AM05+SOC predicts that Cu1 Ni1 [Pm-3m, No. 221] has a net magnetic moment of 0.02 μB per formula unit. r2SCAN gives Fe4 Mn3 [I4/mmm, No. 139] a net magnetic moment of 12.38 μB/formula unit. r2SCAN gives Eu3 Ge5 [P-62m, No. 189] a magnetic moment of 0.00 μB per formula unit. r2SCAN predicts that As1 Mn1 Ni6 [P4/mmm, No. 123] has a total spin moment of 6.97 μB/formula unit. OFR2 predicts that Al1 Mo3 Pt12 [P4/mmm, No. 123] (remark: another spin order may be lower) has a total magnetic moment of 4.84 μB/formula unit. B3LYP gives Cd1 La2 Mn1 O6 [R-3, No. 148] (remark: another spin order may be lower) a net magnetic moment of 3.0 μB per formula unit. r2SCAN predicts that Dy1 Sb1 Zr1 [I4/mmm, No. 139] (remark: 4f moments left out; the magnetic order is undecided) has a magnetic moment of 0.00 μB per formula unit. r2SCAN gives C1 Os2 Si3 [I-4m2, No. 119] a magnetic moment per formula unit of 0.00 μB. HSE06 gives Al3 O6 Sr2 [I-43m, No. 217] a magnetic moment per formula unit of 0.00 μB. LDA predicts that O8 Sn3 V1 [Immm, No. 71] (remark: another spin order may be lower) has a magnetic moment of 1.00 μB/formula unit. r2SCAN gives Hf16Nb17Ge15 [Cm] a total moment μ<sub>tot</sub> of 0.00 μB per formula unit. r2SCAN gives Ga4 Nb1 O8 [C2/m, No. 12] a total spin moment of 0.00 μB per formula unit. r2SCAN predicts that Ni2 Pt1 [I4/mmm, No. 139] (remark: the magnetic order is undecided) has a total magnetic moment of 1.79 μB/formula unit. PBEsol gives Al1 Fe1 O4 [I4<sub>1</sub>md, No. 109] a total magnetic moment of 0.00 μB per formula unit. r2SCAN+rVV10 gives Zn3Mn9O16 [P-4m2] (remark: the magnetic order is undecided) a magnetic moment per formula unit of 5.00 μB. HSE06 predicts that Tl2BaCr2O8 [R-3m] has a total magnetic moment per formula unit of 0.00 μB. PBE+D3(BJ) predicts that O4 V1 W1 [P-6m2, No. 187] (remark: another spin order may be lower) has a total magnetic moment per formula unit of 0.60 μB. LDA predicts that RhFe [I41/amd] (remark: another spin order may be lower) has a total spin moment per formula unit of 2.99 μB. r2SCAN predicts that Cu1 La1 O2 [P6<sub>3</sub>/mmc, No. 194] has a net magnetic moment of 0.00 μB per formula unit. r2SCAN gives Fe2Co2Rh [R-3m] a total moment μ<sub>tot</sub> of 10.71 μB per formula unit. r2SCAN gives Cu3 Hf2 Na1 O6 [C2/m, No. 12] a total magnetic moment per formula unit of 0.00 μB. r2SCAN predicts that Ag1 Na5 P2 [Pmn2<sub>1</sub>, No. 31] has a net magnetic moment of 0.00 μB/formula unit. r2SCAN+rVV10 predicts that Li5Pd8Pb3 [Pm-3m] has a net magnetic moment of 0.00 μB per formula unit. r2SCAN gives Fe2 Ni1 [Fm-3m, No. 225] (remark: another spin order may be lower) a total magnetic moment of 6.84 μB/formula unit. PBEsol predicts that D019 Fe<sub>3</sub>Ga has a net moment of 6.34 μB/formula unit. r2SCAN gives Au1 Cd1 Ga1 [P-62m, No. 189] a magnetic moment per formula unit of 0.00 μB. r2SCAN+rVV10 gives CsUS3 [Pm-3m] a total spin moment per formula unit of 0.00 μB. r2SCAN+U gives Ce1 Cs1 O12 P4 [P2<sub>1</sub>, No. 4] a magnetic moment per formula unit of 1.00 μB. r2SCAN+rVV10 predicts that Ba6 O7 Y1 [R-3, No. 148] has a total magnetic moment per formula unit of 0.00 μB. r2SCAN+rVV10 gives Cl2 Fe2 O4 Sr3 [I4/mmm, No. 139] (remark: other calculations of this phase find no net moment) a total magnetic moment of 7.57 μB/formula unit. optB88-vdW predicts that Cs4 Ir1 S4 [C2/m, No. 12] (remark: not the ground state) has a magnetic moment of 3.05 μB/formula unit. HSE06 gives Cr1 Ge1 O4 [P-42<sub>1</sub>m, No. 113] (remark: another spin order may be lower) a total magnetic moment per formula unit of 2.00 μB.